Computed values

Task: estimate the r2SCAN+rVV10 result for CuAlTe2 (110) (I-42d)/InP (110) (F-43m).
Answer: ideal work of adhesion 1.37 J m-2, minimum film–substrate interatomic distance 2.22 Å and potential step due to the interface dipole 0.08 eV

Task: estimate the r2SCAN+rVV10 result for MgS (100) (Fm-3m)/Ge (100) (Fd-3m).
Answer: ideal work of separation (W_sep) 0.479 J m-2, shortest distance across the interface 2.50 Å and interfacial dipole shift -1.48 eV

Task: estimate the r2SCAN+rVV10 result for NbGa3 (001) (I4/mmm)/Rh (100) (Fm-3m).
Answer: ideal work of separation (W_sep) 5.38 J m-2, shortest distance across the interface 2.58 Å and junction contact potential -0.800 eV

Q: What does r2SCAN+rVV10 give for ScAl3 (100) (Pm-3m)/LuIr2 (100) (Fd-3m)?
A: The ideal work of separation (W_sep) is 3.81 J m-2, the shortest distance across the interface is 2.42 Å and the junction contact potential is -0.399 eV.

Q: What does r2SCAN+rVV10 give for Ga2O3 (100) (C2/m)/AgAlSe2 (101) (I-42d)?
A: The ideal work of separation (W_sep) is 0.802 J m-2, the shortest distance across the interface is 1.80 Å and the interfacial dipole shift is -1.02 eV.

Task: estimate the r2SCAN+rVV10 result for Y(0001) on V-ended V3Si(001) (A15 structure).
Answer: separation work 3.05 J m-2, work of adhesion W_ad (at most 2γ_metal) 2.42 J m-2, equilibrium wetting angle θ_eq 0 degrees and interface spacing 1.81 Å

Q: What does r2SCAN+rVV10 give for Pd13Te3 (100) (Fd-3m)/TiO2 (100) (P4_2/mnm) (remark: this method failed a lab check: work of separation)?
A: The ideal work of separation (W_sep) is 0.90 J m-2.

Q: What does r2SCAN+rVV10 give for Cr2AlC (0001) (P6_3/mmc)/AlSb (111)A (F-43m), fit 3 (remark: this method failed a lab check: work of separation)?
A: The ideal work of separation (W_sep) is 3.14 J m-2.

Q: What does r2SCAN+rVV10 give for ScAlCO (01-12) (R-3m)/RuSi (100) (P2_13)?
A: The ideal work of separation (W_sep) is 1.65 J m-2, the shortest distance across the interface is 1.77 Å and the interfacial dipole shift is -1.16 eV.

Task: estimate the r2SCAN+rVV10 result for GaPO4 (10-10) (P3_121)/SnO2 (101) (P4_2/mnm).
Answer: ideal work of separation (W_sep) 0.821 J m-2, shortest distance across the interface 1.90 Å and interfacial dipole shift 0.248 eV

Q: What does r2SCAN+rVV10 give for P21/m HfS3(001) on Pnnm In4Te3(010)?
A: The ideal work of separation (W_sep) is 0.16 J m-2, the shortest distance across the interface is 3.40 Å and the interfacial dipole shift is 0.07 eV.

Q: What does r2SCAN+rVV10 give for Ca3SnO (100) (Pm-3m)/Ag2SiS3 (001) (P2_1/c)?
A: The ideal work of separation (W_sep) is 1.40 J m-2, the shortest distance across the interface is 2.12 Å and the interfacial dipole shift is -1.56 eV.

Task: estimate the r2SCAN+rVV10 result for TaMoN (001) (P4/nmm)/Rh (100) (Fm-3m).
Answer: ideal work of separation (W_sep) 2.91 J m-2, shortest distance across the interface 2.23 Å and junction contact potential -2.52 eV

Task: estimate the r2SCAN+rVV10 result for Pt (111) (Fm-3m)/Cu3Al (001) (Pmmn), fit 2.
Answer: ideal work of separation (W_sep) 4.03 J m-2, shortest distance across the interface 2.35 Å and junction contact potential 1.35 eV

Task: estimate the r2SCAN+rVV10 result for a Na (110) coating on ζ-Fe2N-type W2C (101).
Answer: separation work 1.61 J m-2, work of adhesion W_ad (at most 2γ_metal) 0.53 J m-2, equilibrium wetting angle θ_eq 0 degrees and interface spacing 1.93 Å

Task: estimate the r2SCAN+rVV10 result for ThOTe (001) (P4/nmm)/ZnF2 (100) (P4_2/mnm).
Answer: ideal work of separation (W_sep) 0.206 J m-2, shortest distance across the interface 3.00 Å and interfacial dipole shift -0.501 eV

Q: What does r2SCAN+rVV10 give for CaI2 (0001) (P-3m1)/Na3As (0001) (P6_3/mmc)?
A: The ideal work of separation (W_sep) is 0.186 J m-2, the shortest distance across the interface is 3.42 Å and the interfacial dipole shift is 0.349 eV.

Task: estimate the r2SCAN+rVV10 result for a Zn (0001) coating on Ti-ended 211 MAX-type Ti2AlN (0001) (remark: this method failed its lab check).
Answer: separation work 3.40 J m-2, work of adhesion W_ad (at most 2γ_metal) 1.15 J m-2 and equilibrium wetting angle θ_eq 0 degrees

Q: What does r2SCAN+rVV10 give for AlN (10-10) (P6_3mc)/Se (10-10) (P3_121)?
A: The ideal work of separation (W_sep) is 0.770 J m-2, the shortest distance across the interface is 1.99 Å and the interfacial dipole shift is 0.0106 eV.

Task: estimate the r2SCAN+rVV10 result for Pm-3m RuAl(100) on P-421m BaTe3(100) (remark: this method failed a lab check: work of separation).
Answer: ideal work of separation (W_sep) 3.15 J m-2

Q: What does r2SCAN+rVV10 give for K(110) on Mo-ended MoB2(0001) (rhombohedral MoB2 structure)?
A: The separation work is 1.06 J m-2, the work of adhesion W_ad (at most 2γ_metal) is 0.26 J m-2, the equilibrium wetting angle θ_eq is 0 degrees and the interface spacing is 3.16 Å.

Q: What does r2SCAN+rVV10 give for Ag(111) on Ta-ended TaB2(0001) (aluminium diboride structure)?
A: The separation work is 3.23 J m-2, the work of adhesion W_ad (at most 2γ_metal) is 2.48 J m-2, the equilibrium wetting angle θ_eq is 0 degrees and the interface spacing is 2.47 Å.

Task: estimate the r2SCAN+rVV10 result for R3m CsGeI3(11-20) on F-43m InP(110).
Answer: ideal work of separation (W_sep) 0.294 J m-2, shortest distance across the interface 3.09 Å and interfacial dipole shift -0.646 eV

Task: estimate the r2SCAN+rVV10 result for NbIr (100) (P4/mmm)/La2O3 (01-11) (P-3m1) (remark: this method failed a lab check: work of separation).
Answer: ideal work of separation (W_sep) 1.74 J m-2